Calculated properties

| Compound | Space group | System | Functional | Remark | Result | experiment |
|---|---|---|---|---|---|---|
| trigonal YZrTiN3 | P3m1 | - | r2SCAN, harmonic, at constant volume | - | harmonic heat capacity at 298 K by r2SCAN 117.6 J/(mol K) | - |
| ZnMnCr4Te8 | F-43m | - | r2SCAN+rVV10 | - | isochoric heat capacity (50 K) 126 J/(mol K); isochoric heat capacity (100 K) 242 J/(mol K); isochoric heat capacity (200 K) 315 J/(mol K); isochoric heat capacity (298 K) 333 J/(mol K); isochoric heat capacity (600 K) 344 J/(mol K); isochoric heat capacity (1000 K) 347 J/(mol K) | - |
| tetragonal VFe3 | I4/mmm | - | PBEsol+DMFT | - | electronic heat capacity coefficient γ 71.40 mJ/(mol K²) | - |
| orthorhombic Mg2Ru3In | Cmmm | - | PBEsol+DMFT | - | electronic heat capacity coefficient γ 29.526 mJ/(mol K²) | - |
| Ti3Pd5 | P4/mmm | - | PBEsol+DMFT | - | electronic heat capacity coefficient γ 13.448 mJ/(mol K²) | - |
| tetragonal YFe4Ge2 | P42/mnm | - | DFT (r2SCAN) | - | energy above hull 69 meV/atom; cohesive energy 4.64 eV/atom; states at Fermi level 0.51 per eV per atom; unenhanced Sommerfeld coefficient 8.33 mJ/(mol K²); density 7.14 g/cm³ | - |
| tetragonal La4Ag3Ga | P4/mmm | - | DFT (r2SCAN) | - | energy above hull 18 meV/atom; cohesive energy 3.75 eV/atom; states at Fermi level 0.70 per eV per atom; unenhanced Sommerfeld coefficient 13.12 mJ/(mol K²); density 7.15 g/cm³ | - |
| Sc2HfIr3 | Cmmm | - | DFT (r2SCAN) | - | energy above hull 11 meV/atom; cohesive energy 7.05 eV/atom; states at Fermi level 0.30 per eV per atom; unenhanced Sommerfeld coefficient 4.26 mJ/(mol K²); density 13.85 g/cm³; formation energy with spin-orbit coupling -1.075 eV/atom | - |
| monoclinic NbO2 | C2/m | - | DFT (r2SCAN) | - | vibrational entropy (50 K) 2.4 J/(mol K); vibrational entropy (100 K) 11.1 J/(mol K); vibrational entropy (200 K) 34.2 J/(mol K); vibrational entropy (298 K) 54.6 J/(mol K); vibrational entropy (600 K) 99.3 J/(mol K); vibrational entropy (1000 K) 135.6 J/(mol K) | NbO2 (I41/a): standard entropy 54.5 J/(mol K) (298 K) |
| cubic MgCd3Se4 | P-43m | - | DFT (r2SCAN) | - | mean linear thermal expansion coefficient at 300 K 4.589 10⁻⁶/K; mean Grüneisen parameter at 300 K 0.507; heat capacity at constant pressure at 300 K 190.72 J/(mol K); entropy at 298.15 K 321.44 J/(mol K) | - |
| orthorhombic RbVTe3 | C2221 | - | PBEsol+DMFT | - | electronic heat capacity coefficient γ 4.010 mJ/(mol K²) | - |
| orthorhombic TaMoW6 | Cmmm | - | PBEsol+DMFT | - | electronic heat capacity coefficient γ 8.896 mJ/(mol K²) | - |
| rhombohedral Rb6HgF12 | R-3 | - | DFT (r2SCAN) | - | energy above hull 64 meV/atom; cohesive energy 2.95 eV/atom; states at Fermi level 0.58 per eV per atom; unenhanced Sommerfeld coefficient 26.2 mJ/(mol K²); density 3.70 g/cm³; formation energy with spin-orbit coupling -2.140 eV/atom | - |
| triclinic MgRu2O8 | P1 | - | r2SCAN+rVV10 | - | isochoric heat capacity (50 K) 57 J/(mol K); isochoric heat capacity (100 K) 108 J/(mol K); isochoric heat capacity (200 K) 169 J/(mol K); isochoric heat capacity (298 K) 204 J/(mol K); isochoric heat capacity (600 K) 249 J/(mol K); isochoric heat capacity (1000 K) 264 J/(mol K) | - |
| cubic NiCuIn | F-43m | - | PBEsol+DMFT | - | electronic heat capacity coefficient γ 4.278 mJ/(mol K²) | - |
| FeCo2B | Pnma | +0.5% biaxial strain in the (100) plane | PBEsol+DMFT | - | electronic heat capacity coefficient γ 47.76 mJ/(mol K²) | - |
| hexagonal TiIrGe | P-6m2 | - | PBEsol+DMFT | - | electronic heat capacity coefficient γ 5.379 mJ/(mol K²) | - |
| La2PdIn3 | Pmm2 | - | DFT (r2SCAN) | - | energy above hull 41 meV/atom; cohesive energy 3.93 eV/atom; states at Fermi level 0.56 per eV per atom; unenhanced Sommerfeld coefficient 7.92 mJ/(mol K²); density 7.46 g/cm³ | - |
| NiRh4Ir | Cmc21 | - | DFT (r2SCAN) | - | energy above hull 49 meV/atom; cohesive energy 5.56 eV/atom; states at Fermi level 1.25 per eV per atom; unenhanced Sommerfeld coefficient 17.70 mJ/(mol K²); density 13.65 g/cm³; formation energy with spin-orbit coupling 0.027 eV/atom | - |
| hexagonal Ba2SrIr2O9 | P63/mmc | - | a learned potential, harmonic, on a structure that the potential relaxed and DFT didn't | - | ratio of the lowest phonon gap's upper edge to its lower (1 if there is no gap) by a learned potential 1.1; zero-point energy by a learned potential 58.3 meV per atom; vibrational entropy at 298 K by a learned potential 343 J/(mol K) | - |
| tetragonal Sr2Ni2GeSi | P4mm | - | PBEsol+DMFT | - | electronic heat capacity coefficient γ 10.716 mJ/(mol K²) | - |
| Mn(SO2)2(AsF6)2 | Fdd2 | - | r2SCAN+U | - | isochoric heat capacity (50 K) 134 J/(mol K); isochoric heat capacity (100 K) 223 J/(mol K); isochoric heat capacity (200 K) 338 J/(mol K); isochoric heat capacity (298 K) 401 J/(mol K); isochoric heat capacity (600 K) 479 J/(mol K); isochoric heat capacity (1000 K) 506 J/(mol K) | - |
| Sc6SnSi2Se3 | C2/m | - | DFT (r2SCAN) | - | energy above hull 70 meV/atom; cohesive energy 4.97 eV/atom; states at Fermi level 0.23 per eV per atom; unenhanced Sommerfeld coefficient 6.5 mJ/(mol K²); density 4.39 g/cm³; formation energy with spin-orbit coupling -1.278 eV/atom | - |
| Ge0.1P0.05Te0.07Se0.78 glass | - | - | r2SCAN+rVV10 | a learned potential made the glass | vibrational entropy at 300 K 5.11 k_B per atom; zero-point energy 26.7 meV/atom | - |